- HfZrO4 in Pc, Mg on Hf's site next to W on Hf's site, an ordered alloy: HSE06 (remark: some electrons of Mg_Hf–W_Hf(-6) may be the host's own; Mg_Hf–W_Hf(-6) may not be converged; shallow levels aren't counted) lowest stable charge -6 e
- ScCaS2 in P4/mmm: HSE06 (remark: doubtful: it includes the strain energy of another functional's geometry) energy of formation -2.08 eV per atom
- Pb2ZnZr6 in P-62m: r2SCAN with the coupling to phonons Sommerfeld coefficient γ in r2SCAN 28.48 mJ/(mol K²)
- β-monocalcium silicate in P-1: r2SCAN shifted to the HSE06 gap refractive index at 589 nm (at 36° from a) 1.63, refractive index at 589 nm (along b) 1.64, refractive index at 589 nm (at 43° from c) 1.64 [experimental value: refractive index = 1.63 (wollastonite, at 589 nm, single value)]
- Pt5TiMg4 in P4/mmm: PET-OMAD-S (machine-learned potential) elastic constant C44 82.66 GPa, Poisson's ratio (Hill average) 0.308, longitudinal speed of sound in a polycrystal 4.149 km/s, transverse speed of sound in a polycrystal 2.186 km/s, elastic Debye temperature 292.8 K
- Cu2Mg Laves phase: r2SCAN+rVV10 spin polarisation of the current, negative for the minority spin 0.00 %, root-mean-square Fermi velocity 9.35 10⁵ m/s, lowest plasma frequency of any direction 7.86 eV, resistivity times mean free path 7.9 10⁻¹⁶ Ω m², resistivity times mean free path, along the best axis 7.9 10⁻¹⁶ Ω m², resistivity times mean free path, along the worst axis 7.9 10⁻¹⁶ Ω m²
- Mg2MnTaO6 in P1: r2SCAN+U magnetisation 0.44 T
- ZnV2Ti2 in I4/mmm: r²SCAN interband ε2 (3 eV) 19, interband ε2 (5 eV) 6.3
- Cd2Ge7O16 in P-4b2, gap: HSE06, wavelength: 589, thickness: 500: r2SCAN with independent particles and HSE06's gap, where absorption reaches 1 per μm (remark: by direct transitions alone, 0.12 eV above the indirect gap) photon energy at which absorption reaches 1 per μm 4.43 eV
- CuNaS in P63/mmc: optB88-vdW calculated band gap 0.22 eV
- AgLaN in P4/nmm: HSE06 elastic constant C33 139.2 GPa, elastic constant C44 46.43 GPa, Poisson's ratio (Hill average) 0.256, longitudinal speed of sound in a polycrystal 4.532 km/s, transverse speed of sound in a polycrystal 2.595 km/s, elastic Debye temperature 322.9 K
- GaLaOS2 in Pca21: r²SCAN electronic permittivity 5.41, ionic permittivity 9.11, refractive index 2.33, birefringence 0.081, reflectance below the gap 0.159, electronic polarisability 14.4 Å³ per formula unit
- In5Bi3S12 in C2/m, Sn at the In position, on the 4i (0.4, 0, 0.01) site: DD-RSH-CAM transition level above valence band (+1/-1) 1.71 eV, transition level below conduction band (+1/-1) 0.53 eV
- MgBa3Te2S3 in Imm2, (301) surface plane: r2SCAN+rVV10 surface energy 0.40 J/m²
- CaAgP in P-62m, P vacancy, site 1a at 0 0 0: HSE06 transition level above valence band (+1/0) 0.15 eV, transition level below conduction band (+1/0) 0.00 eV
- SnBe2SiAs4 in I-4: r²SCAN shear modulus 53.4 GPa, Young's modulus 129 GPa, Poisson ratio 0.21, density 4.69 g/cm³, hydrostatic bulk modulus 74.9 GPa, universal anisotropy index 0.30
- cubic BP(110) with a body-centered cubic V(110) overlayer: r2SCAN+rVV10 shortest distance across 2.07 Å, interface dipole -0.25 eV
- MoW6 in R-3, (40-41) surface plane: r²SCAN work function 4.29 eV
- GaNiF6 in R-3: r2SCAN+U elastic constant (C11) 93.7 GPa, elastic constant (C12) -12.6 GPa, elastic constant (C13) 40.6 GPa, elastic constant (C33) 140 GPa, elastic constant (C44) 71.6 GPa, elastic constant (C14) -31.6 GPa
- Al5Ru6Fe in Immm: r²SCAN mean Bader basin volume (Fe) 10.0 Å³, mean Bader basin volume (Ru) 20.6 Å³, mean Bader basin volume (Al) 4.9 Å³
- Zn4Ag2Cu3 in C2/m: r²SCAN colour CIELAB (L*) 85, colour CIELAB (a*) 4, colour CIELAB (b*) 9, colour CIELAB (C*) 10
- Al2MgTe4 in I-42m, 600 K: r2SCAN+rVV10 lattice thermal conductivity within one 100 nm grain (a) 3.2 W/(m K), lattice thermal conductivity within one 100 nm grain (b) 3.2 W/(m K), lattice thermal conductivity within one 100 nm grain (c) 1.2 W/(m K)
- Mg5La6Ca in Cmmm: r²SCAN resistivity times mean free path along worst axis 35.3 ×10⁻¹⁶ Ω m²
- Ni2CoLa in R-3m: r²SCAN field gradient Vzz (La) -15.4 ×10²¹ V/m², field gradient's asymmetry (La) 0.00, quadrupole coupling size (La) 76.6 MHz, highest NQR line (La) 16.4 MHz, field gradient Vzz (Co) 3.79 ×10²¹ V/m², field gradient's asymmetry (Co) 0.00
- Ca3AuGe3 in C2/m: r²SCAN mean Bader charge (Ca) 1.38 e, mean Bader charge (Au) -1.11 e, mean Bader charge (Ge) -1.01 e
- Ga2LaP3 in Pm, spin-unpolarized: r2SCAN+rVV10 energy of formation -0.89 eV per atom
- C10H12CdN4O4 in P-1: r2SCAN+rVV10 with HSE06 band edges p type limit above valence band 1.97 eV
- AgTlSeO4 in I-4: r2SCAN shifted to the HSE06 gap refractive index at 589 nm (across c) 1.95, refractive index at 589 nm (along c) 2.04
- CsRb2MgBr5 in Immm: HSE06 lattice constant a 5.317 Å, lattice constant b 8.000 Å, lattice constant c 16.07 Å
- SnNa2GeI3Br3 in P21/m: DD-r2SCANH with spin-orbit coupling calculated band gap 3.79 eV
- copper(I) tetracyanoborate in P-43m, Al at the N position, 1 in every 16 substituted: vdW-DF-C09 net spin moment of the cell 2 μB, largest spin moment on one atom 1.549 μB
- MgFeTeO6 in P312: r2SCAN+U and HSE06 strongest infrared line 492 cm-1, strongest infrared line's intensity 3067 km/mol, total infrared intensity 6901 km/mol, highest polar longitudinal frequency 725 cm-1